Q: What does r2SCAN give for Y$_{2}$GaS [Cmcm, #63]?
A: The permittivity at 633 nm (ε1) is -1.0 and the permittivity at 633 nm (ε2) is 9.7.

Task: estimate the r2SCAN result for HfZn$_{11}$Al [C2/m, #12].
Answer: permittivity at 633 nm (ε1) 5.0 and permittivity at 633 nm (ε2) 40

Q: What does r2SCAN give for LaMgAg$_{4}$Zn$_{2}$ [R$\bar{3}$m, #166]?
A: The permittivity at 633 nm (ε1) is -14 and the permittivity at 633 nm (ε2) is 12.

Task: estimate the r2SCAN result for YPt$_{2}$Si [Cmcm, #63].
Answer: permittivity at 633 nm (ε1) 9.0 and permittivity at 633 nm (ε2) 17

Task: estimate the r2SCAN result for Pt$_{9}$Cu$_{2}$Ag [P4/mmm, #123].
Answer: permittivity at 633 nm (ε1) -19 and permittivity at 633 nm (ε2) 22

Task: estimate the r2SCAN result for Ag$_{4}$In [I4/m, #87].
Answer: permittivity at 633 nm (ε1) -14 and permittivity at 633 nm (ε2) 6.9

Task: estimate the r2SCAN result for La2PdCu [Amm2].
Answer: permittivity at 633 nm (ε1) -3.8 and permittivity at 633 nm (ε2) 14

Q: What does r2SCAN give for Zr$_{8}$O$_{2}$N [P$\bar{3}$m1, #164]?
A: The permittivity at 633 nm (ε1) is 0.69 and the permittivity at 633 nm (ε2) is 21.

Q: What does r²SCAN+rVV10 give for CuNb$_{2}$S$_{6}$ [C2/m, #12]?
A: The permittivity at 633 nm (ε1) is 11 and the permittivity at 633 nm (ε2) is 8.4.

Q: What does r2SCAN give for Er$_{2}$Pt [Pnma, #62]?
A: The permittivity at 633 nm (ε1) is 2.9 and the permittivity at 633 nm (ε2) is 18.

Q: What does r2SCAN give for ZrFe4Rh [F-43m]?
A: The permittivity at 633 nm (ε1) is -7.0 and the permittivity at 633 nm (ε2) is 29.

Q: What does r2SCAN give for Mg$_{3}$Pd$_{2}$Cu [P4/mmm, #123]?
A: The permittivity at 633 nm (ε1) is -12 and the permittivity at 633 nm (ε2) is 7.2.

Q: What does r²SCAN+rVV10 give for SrCaCu2 [R3m]?
A: The permittivity at 633 nm (ε1) is -11 and the permittivity at 633 nm (ε2) is 5.8.

Q: What does r2SCAN give for La$_{3}$Rh$_{2}$Ga$_{4}$ [C2/m, #12]?
A: The permittivity at 633 nm (ε1) is -2.3 and the permittivity at 633 nm (ε2) is 17.

Q: What does r2SCAN give for Pd$_{2}$ZrTe$_{4}$ [Cmcm, #63]?
A: The permittivity at 633 nm (ε1) is -4.0 and the permittivity at 633 nm (ε2) is 21.

Task: estimate the r2SCAN result for La$_{2}$NiCuCd$_{4}$ [Amm2, #38].
Answer: permittivity at 633 nm (ε1) 0.19 and permittivity at 633 nm (ε2) 31

Q: What does r2SCAN give for Y4AlSi3 [Pmm2]?
A: The permittivity at 633 nm (ε1) is 6.9 and the permittivity at 633 nm (ε2) is 13.

Q: What does r2SCAN give for Li$_{2}$AuGe [F$\bar{4}$3m, #216]?
A: The permittivity at 633 nm (ε1) is -6.7 and the permittivity at 633 nm (ε2) is 2.5.

Task: estimate the r2SCAN result for MgTi$_{2}$Ir$_{3}$ [P4/mmm, #123].
Answer: permittivity at 633 nm (ε1) 11 and permittivity at 633 nm (ε2) 24

Q: What does r2SCAN give for Sc4SiC2S [P-6m2]?
A: The permittivity at 633 nm (ε1) is 5.6 and the permittivity at 633 nm (ε2) is 14.

Task: estimate the r2SCAN result for YZrSi$_{2}$ [Amm2, #38].
Answer: permittivity at 633 nm (ε1) 6.4 and permittivity at 633 nm (ε2) 16

Q: What does r2SCAN give for ScZr2AgN [P4/mmm]?
A: The permittivity at 633 nm (ε1) is 4.9 and the permittivity at 633 nm (ε2) is 16.

Q: What does r²SCAN+rVV10 give for HfPoS [P3m1, #156]?
A: The permittivity at 633 nm (ε1) is 1.5 and the permittivity at 633 nm (ε2) is 4.4.

Q: What does r2SCAN give for Ba$_{2}$Mg$_{15}$Ag$_{2}$ [R$\bar{3}$m, #166]?
A: The permittivity at 633 nm (ε1) is -19 and the permittivity at 633 nm (ε2) is 18.

Q: What does r2SCAN give for ordered NbAs$_{0.5}$P$_{0.5}$ [Imm2, #44]?
A: The permittivity at 633 nm (ε1) is 10 and the permittivity at 633 nm (ε2) is 23.

Task: estimate the r2SCAN result for Li$_{3}$DySb$_{2}$ [P$\bar{3}$m1, #164].
Answer: permittivity at 633 nm (ε1) 13 and permittivity at 633 nm (ε2) 16

Task: estimate the r2SCAN result for Sc$_{2}$HfTaC$_{4}$ [P2/m, #10].
Answer: permittivity at 633 nm (ε1) -0.75 and permittivity at 633 nm (ε2) 11

Task: estimate the r2SCAN result for Mg$_{2}$Rh$_{5}$SnB$_{2}$ [P4/mbm, #127].
Answer: permittivity at 633 nm (ε1) 3.7 and permittivity at 633 nm (ε2) 19

Q: What does r2SCAN give for Mg5Au4Ga [P4/mmm]?
A: The permittivity at 633 nm (ε1) is -30 and the permittivity at 633 nm (ε2) is 12.

Q: What does r2SCAN give for TiPdAuAl [F$\bar{4}$3m, #216]?
A: The permittivity at 633 nm (ε1) is 4.3 and the permittivity at 633 nm (ε2) is 12.

Task: estimate the r2SCAN result for Zr$_{4}$RhCu [P4/mmm, #123].
Answer: permittivity at 633 nm (ε1) 1.3 and permittivity at 633 nm (ε2) 28

Q: What does r2SCAN give for Mg$_{5}$Ni$_{3}$ [C2/c, #15]?
A: The permittivity at 633 nm (ε1) is -6.9 and the permittivity at 633 nm (ε2) is 16.